Simulation summary

Calculations on SnTbGe [Cmcm, no. 63] with r2SCAN meta-GGA (remark: metallic, and in good metals electrons carry most of the heat) yield a Wiedemann–Franz electronic thermal conductivity at 300 K of 38 W/(m K), a Pugh's ratio B/G of 1.58, a longitudinal wave velocity of 4.04 km s⁻¹, a shear wave velocity of 2.36 km s⁻¹, a Debye velocity of 2.62 km s⁻¹, a θD of 271 K and a minimum lattice thermal conductivity of 0.59 W/(m K).
With r2SCAN meta-GGA, we obtain for V2RhC [R-3m] (remark: metallic, and in good metals electrons carry most of the heat) a Wiedemann–Franz electronic thermal conductivity at 300 K of 29 W/(m K), a Pugh's ratio B/G of 2.26, a longitudinal wave velocity of 7.18 km s⁻¹, a shear wave velocity of 3.79 km s⁻¹, a Debye velocity of 4.23 km s⁻¹, a θD of 560 K and a minimum lattice thermal conductivity of 1.6 W/(m K).